DFT results

| Formula | Space group | System | Functional | Result |
|---|---|---|---|---|
| Sr2CoRhIn4 | Amm2 | - | r2SCAN | elastic tensor component C11 90.2 GPa; elastic tensor component C12 54.4 GPa; elastic tensor component C13 24.9 GPa; elastic tensor component C22 81.2 GPa; elastic tensor component C23 33.6 GPa; elastic tensor component C33 56.6 GPa |
| Au2O(SeO3)2 | Pba2 | n-type conduction | HSE06+SOC | absolute Seebeck coefficient S(T = 600 K) at doping level N = 1e+18 cm⁻³ -602 μV K⁻¹; absolute Seebeck coefficient S(T = 600 K) at doping level N = 1e+19 cm⁻³ -405 μV K⁻¹; absolute Seebeck coefficient S(T = 600 K) at doping level N = 1e+20 cm⁻³ -217 μV K⁻¹; absolute Seebeck coefficient S(T = 600 K) at doping level N = 1e+21 cm⁻³ -80 μV K⁻¹ |
| GaOCl | Pmmn | at 300 kelvin | r²SCAN+rVV10 | lattice thermal conductivity along the a axis 15 W/(m K); lattice thermal conductivity κl in the b direction 12 W/(m K); κph ∥ c 1.4 W/(m K) |
| Na3POS3 | Cmc21 | at 300 kelvin | r2SCAN | 50% quantile of the κL-weighted phonon frequency distribution 39 cm-1; 90% quantile of the κL-weighted phonon frequency distribution 222 cm-1 |